{"compound": "CS14", "space_group": "R-3m", "method": "r2SCAN+D3(BJ)", "hole mass (harmonic mean over directions) [m_e]": 2.557}
{"compound": "V2OH2F2", "space_group": "C2/c", "method": "r2SCAN+rVV10", "remark": "doubtful", "hole mass (harmonic mean over directions) [m_e]": 3.725}
{"compound": "carbon disulphide", "space_group": "P42/mnm", "system": "(001) biaxial strain, ε = +1.5%", "method": "vdW-DF", "remark": "doubtful", "hole mass (harmonic mean over directions) [m_e]": 1.065}
{"compound": "Rb2GeClBr5", "space_group": "I4mm", "system": "+2.4% biaxial strain in the (001) plane, other dimensions held", "method": "PBEsol+D3", "remark": "doubtful", "hole mass (harmonic mean over directions) [m_e]": 1.461}
{"compound": "YBiO4", "space_group": "I41/amd", "method": "DFT-HSE06", "remark": "doubtful", "hole mass (harmonic mean over directions) [m_e]": 0.927}
{"compound": "Sn2H2Cl4", "space_group": "P21/c", "method": "rev-vdW-DF2", "remark": "doubtful", "hole mass (harmonic mean over directions) [m_e]": 2.449}
{"compound": "C6H16B2Cl4N2", "space_group": "P-1", "system": "(001) biaxial strain, ε = +4.5%", "method": "r2SCAN+D3(BJ)-ATM", "hole mass (harmonic mean over directions) [m_e]": 4.836}
{"compound": "C14H24Sn2", "space_group": "C2/m", "method": "rVV10", "remark": "doubtful", "hole mass (harmonic mean over directions) [m_e]": 2.489}
{"compound": "ordered Zn0.4Cd0.6S0.2Se0.8", "space_group": "Imm2", "method": "WC", "hole mass (harmonic mean over directions) [m_e]": 0.187}
{"compound": "tetragonal CHN", "space_group": "I4mm", "system": "at 4 GPa", "method": "PBEsol+D3(BJ)", "remark": "doubtful", "hole mass (harmonic mean over directions) [m_e]": 2.102}
{"compound": "CdB2O4", "space_group": "I4/m", "system": "-2.4% uniaxial strain along [001]", "method": "DFT-r2SCAN", "hole mass (harmonic mean over directions) [m_e]": 1.485, "energy relative to the unstrained cell [meV/atom]": 8.097, "uniaxial stress, positive in tension [GPa]": -10.02}
{"compound": "CdHg2SeTe2", "space_group": "I-4m2", "method": "TASK", "hole mass (harmonic mean over directions) [m_e]": 0.093}